formula & symmetry & system & theory & remark & result \\
\hline
GaPSe3S & P1 & T = 600 K & r2SCAN+rVV10 & - & 50% thermal conductivity accumulation frequency 38 cm^-1; 90% thermal conductivity accumulation frequency 83 cm^-1 \\
Mg2NiO4 & Imma & Pd substituting for Ni, 1 in 8 & r2SCAN+rVV10 & - & substitutional energy 0.9 eV \\
Zn2BeS3 & Imm2 & - & vdW-DF3-opt2 & - & conduction-band effective mass 0.22 mₑ \\
YNbCo2Sb2 & P-4m2 & - & DFT-HSE06 & - & theoretical electronic band gap 1.2 eV \\
Cu2HoGe2 & I4/mmm & - & DFT-r2SCAN & - & unscreened Drude plasma energy 4.78 eV; minimum unscreened plasma energy over polarizations 4.44 eV; lowest plasmon energy ħω_pl 16.35 eV; −ε′/ε″ (633 nm) 0.11; solar energy absorption of an opaque layer 44 %; T_vis of a 10 nm film 31 % \\
AlInCu2Se2S2 & P1 & hole carriers & r2SCAN + spin-orbit coupling & The undoped crystal's own electrons and holes change the coefficient by 10 μV/K or more up to 10¹⁸ per cm³ at 900 K, and the second set's often at heavier doping and lower temperature too. Those values hang on the gap, and on giving electrons and holes the same relaxation time. r2SCAN usually makes a gap too narrow. HSE06 gives these bands a gap of 1.71 eV & thermoelectric power at room temperature and a carrier density of 1e+18 cm⁻³ 550 μV K⁻¹; thermoelectric power at room temperature and a carrier density of 1e+19 cm⁻³ 355 μV K⁻¹; thermoelectric power at room temperature and a carrier density of 1e+20 cm⁻³ 183 μV K⁻¹; thermoelectric power at room temperature and a carrier density of 1e+21 cm⁻³ 90 μV K⁻¹ \\
Ta2N3 & P-4m2 & - & r2SCAN-L & - & density 12.99 g/cm3; DOS at EF 0.21 per eV per atom \\
Na2InAcF8 & P2/m & - & DFT-r2SCAN & - & per-atom electron population of the occupied In(5s) states 0.5; VBM-referenced center of mass of the occupied In 5s partial DOS -4.05 eV; per-atom electron population of the occupied In(5p) states 0.5; VBM-referenced center of mass of the occupied In 5p partial DOS -2.57 eV; per-atom electron population of the occupied Ac(6d) states 0.8; VBM-referenced center of mass of the occupied Ac 6d partial DOS -2.31 eV \\
Rh2Zr6N & P21/c & - & DFT-r2SCAN & - & partial DOS of Zr 4d states at EF per eV and Zr atom 0.78; partial DOS of Rh 4d states at EF per eV and Rh atom 0.33; partial DOS of N 2p states at EF per eV and N atom 0.050 \\
Ba2CaB2O6 & C2/m & vacant O site (Va_O), 8j, frac. coords. 0.02 0.28 0.27 & r2SCAN with HSE06 band edges & - & zero-phonon line energy E_ZPL for capture of an electron by the defect with charge +2 3.12 eV; reorganisation energy λ for electron capture by a centre of charge +2 1.76 eV; free-to-bound emission peak (radiative electron capture, initial q = +2) 1.36 eV; PL FWHM (300 K, electron capture, initial charge +2) 0.80 eV \\
UPdNiO6 & P42nm & - & r2SCAN+U & - & V/N 12 A^3/atom \\
ZrGe2O6 & P-31m & - & DFT-r2SCAN & - & mean atoms-in-molecules (AIM) basin volume for Zr 10.3 Å3; mean atoms-in-molecules (AIM) basin volume for Ge 5.9 Å3; mean atoms-in-molecules (AIM) basin volume for O 12.0 Å3 \\
Ni4Fe3W & I4/mmm & pressurized to 2 GPa & EAM (force field) & - & V/N 11 A^3/atom \\
orthorhombic Ni2BaP4 & - & - & DFT-r2SCAN & - & C11 172 GPa; C12 88.7 GPa; C13 51.9 GPa; C22 157 GPa; C23 77.2 GPa; C33 203 GPa \\
BaTe2O6 & Cmcm & - & DFT-r2SCAN & - & temperature derivative of thermal pressure in the a direction at room temperature 3.3 MPa/K; temperature derivative of thermal pressure in the b direction at room temperature 3.0 MPa/K; c-axis thermal pressure coefficient at room temperature 3.1 MPa/K \\
AuSc6P2Se3 & C2/m & - & DFT-r2SCAN & - & 400–700 nm absorption cross section per volume of a sphere in water in the small-particle limit 18 μm²/μm³; 700–1350 nm absorption cross section per volume of a sphere in water in the small-particle limit 12 μm²/μm³ \\